Simulation summary

1. Zn₃Au₉Mg₂ (C222, No. 21): r²SCAN interband contribution to ε2 at 0.5 eV 73, interband contribution to ε2 at 0.75 eV 47, interband contribution to ε2 at 1 eV 45, interband contribution to ε2 at 1.25 eV 42, interband contribution to ε2 at 1.5 eV 30, interband contribution to ε2 at 2 eV 14
2. InY₄Te₂ (Cmcm, No. 63): r2SCAN+rVV10 ρ × λ (worst axis) 59.7 ×10⁻¹⁶ Ω m²
3. Al₁₂MoMg₁₆ (R3m, No. 160): r²SCAN average volume per atom 19 Å³ per atom
4. Ni₃BaGe₂ (P6₃/mmc, No. 194): r²SCAN ρ × λ (worst axis) 61.8 ×10⁻¹⁶ Ω m²